DFT results

formula; symmetry; system; measured; method; remark; result
triclinic C₁₅H₁₂N₄OS; P1̄; -; -; r²SCAN+rVV10; -; "electron density-of-states effective mass 4.3 m_0; effective density of states at the conduction band edge at 300 K 2.2e+20 cm^-3; CB1–CB2 separation 0.02 eV; valence-band hole effective mass 6.9 m_0; mh* (DOS) 8.2 m_0; VB effective density of states at 300 K 5.9e+20 cm^-3"
Al7BN8; Cm; Mg on Al's site, site 4b at 0.34 0.24 0.17; -; r²SCAN with HSE06 band edges; further charges may be stable; "number of unpaired electrons in the +2 charge state 1; number of unpaired electrons in the -1 charge state 0.00"
cubic ZrSe₂; Fd3̄m; -; -; PET-OMAD-S (machine-learned potential); -; "aggregate compressional wave velocity VP 3.533 km/s; speed of sound (shear waves, polycrystal) 2.074 km/s; θD from the mean sound velocity 234.7 K"
CaYMg2Sn2Bi2; P4mm; -; -; r2SCAN; -; "volumetric mass density 6.21 g/cm3; E_compound − E_competing phases 135 meV/atom; cohesive energy per atom 3.13 eV atom⁻¹; density of states at the Fermi level 0.23 per eV per atom"
triclinic Pt₄I₅Br₃; P1; -; -; r2SCAN; -; "volumetric mass density 6.962 g/cm3; average nearest-neighbor distance ⟨dNN⟩ 2.523 Å; length of lattice vector a 6.612 Å; unit-cell parameter b 6.896 Å; lattice constant c 8.875 Å; I–neighbour distance averaged over the 2 closest atoms 2.611 Å"
VFePd2; P4/mmm; -; -; r2SCAN; -; "hyperbolic window width 0.00 eV; mean interband ε″ (800–2500 nm) 42"
monoclinic Ba₃PaPu₂O₉; C2/m; -; -; r²SCAN+U; -; "ΔE_hull 37 meV/atom; volumetric mass density 8.13 g/cm3"
rhombohedral Sc₂GeTe; R3m; -; -; HSE06; -; DOS near EF (about ±0.2 eV) 0.119 states/eV per atom
monoclinic LaRu₃V₂O₁₄; C2; -; -; r²SCAN+U; the magnetic order is undecided; "maximum local magnetic moment 1.24 μ_B; magnetization 0.00 T; energy gain of the FM state over the most stable alternative spin configuration -78 meV per magnetic atom"
rhombohedral Ca₃TeO₆; R3̄; -; -; PBEsol; -; static εr 14
trigonal Sr₂CaO₃ (101̄1) surface; P3̄m1; terminated by a half-occupied layer of Ca over O, from the bulk band edges; -; r2SCAN; -; E_vac − E_CBM -0.4 eV
alpha-Tl; -; -; C33 52.8 GPa (single crystal, 300 K), C44 7.26 GPa (hexagonal, single crystal, 300 K, adiabatic), C66 2.7 GPa (hcp, 300 K); PBE; -; "elastic stiffness constant C33 45.8 GPa; elastic stiffness constant C44 7.7 GPa; elastic stiffness constant C66 3.8 GPa"